Calculated properties

| formula | space group | system | functional | result |
|---|---|---|---|---|
| GeAsSe | P-3m1, #164 | start: HSE06 | G₀W₀@HSE06 with spin-orbit coupling | classification margin from one-shot GW 0.34 eV; signed inversion gap at the G0W0 level (negative when bands are inverted) 0.34 eV |
| GeBi₂Po₂Te₂ | R-3m, #166 | start: HSE06 | G₀W₀@HSE06 with spin-orbit coupling | classification margin from one-shot GW 0.10 eV; signed inversion gap at the G0W0 level (negative when bands are inverted) -0.10 eV; lasting inversion energy from one-shot GW -0.10 eV |